{"formula": "Y9Ru2Cu4", "sg": "P-1", "xc": "r2SCAN", "unit cell volume (Z = 1) [Å³]": 355.9, "volume per atom [Å³]": 23.73}
{"formula": "Mn3Si5", "sg": "P-4n2", "xc": "r2SCAN", "unit cell volume (Z = 4) [Å³]": 379.8, "volume per atom [Å³]": 11.87}
{"formula": "Sc3Bi2Te", "sg": "I4/mmm", "xc": "r2SCAN", "unit cell volume [Å³]": 319.0, "number of formula units Z": 2}
{"formula": "Na2CuSb", "sg": "Cmcm", "xc": "r2SCAN+rVV10", "volume of the unit cell [Å³]": 382.9, "number of atoms in the cell": 16}